Computed values

- triclinic KZnB₃O₆ (space group P1̄): DFT (r2SCAN) strongest infrared line 1230 cm-1, strongest infrared line's intensity 1698 km/mol, total infrared intensity 8205 km/mol, highest polar longitudinal frequency 1531 cm-1
- DyPtGe2 (space group Immm): DFT (r2SCAN) resistivity times mean free path along worst axis 44.8 ×10⁻¹⁶ Ω m²
- tetragonal Bi₃O₂S₃(1 1 8) slab (space group I4/mmm), S-terminated, with Bi, Bi and O₂S₂ beneath, from the bulk band edges: hybrid DFT (HSE06) surface electron affinity 3.97 eV
- tetragonal Rb₃Mn₂Br₇(1 0 0) slab (space group I4/mmm), t_film = 7.9 Å: HLE16 (remark: not the ground state) net moment 0.83 μB per atom